{"formula": "tetragonal Cu2 Ga12 La1 Sr1", "sg": "I4/mmm", "xc": "GGA-PBEsol", "unit cell volume (32 atoms) [Å³]": 588.5}
{"formula": "BaSrCuO3", "sg": "C2/m", "xc": "GGA-PBE", "unit cell volume (Z = 4) [Å³]": 391.9}
{"formula": "monoclinic Cd1 S1 Se3 Zn3", "sg": "Cm", "xc": "r2SCAN50+SOC", "unit cell volume [Å³]": 370.0, "number of atoms in the cell": 16}
{"formula": "BaAu2S2", "sg": "I41/amd", "xc": "r2SCAN+rVV10", "unit cell volume [Å³]": 527.2, "number of atoms in the cell": 20, "volume per atom [Å³]": 26.36}
{"formula": "triclinic Mg2 O6 Sc1 W1", "sg": "P1", "xc": "r2SCAN+U", "unit cell volume [Å³]": 109.3, "number of formula units Z": 1}
{"formula": "tetragonal Co1 Fe3 Pt2", "sg": "P4/mmm", "xc": "GGA-PBEsol", "unit cell volume [Å³]": 75.74, "number of formula units Z": 1}
{"formula": "monoclinic Ge5 Si11", "sg": "Pm", "xc": "MACE-MPA-0 (machine-learned potential)", "unit cell volume (16 atoms) [Å³]": 339.8}
{"formula": "Sc2GaAlO6", "sg": "Cm", "xc": "GGA-PBEsol", "unit cell volume [Å³]": 218.0, "number of formula units Z": 2}
{"formula": "Ga3AlNAs3", "sg": "P3m1", "xc": "optB88-vdW", "unit cell volume (Z = 1) [Å³]": 167.0}
{"formula": "hexagonal Mg1 O1", "sg": "P63/mmc", "xc": "HSE", "unit cell volume [Å³]": 75.36, "number of atoms in the cell": 8}
{"formula": "monoclinic Br4 In1 K1 Tl2", "sg": "P2/m", "xc": "PET-OMat-S (machine-learned potential)", "unit cell volume (Z = 1) [Å³]": 306.3}
{"formula": "monoclinic Al1 In2 N6 Sc3", "sg": "C2/m", "xc": "MACE-MPA-0 (machine-learned potential)", "unit cell volume (24 atoms) [Å³]": 274.7}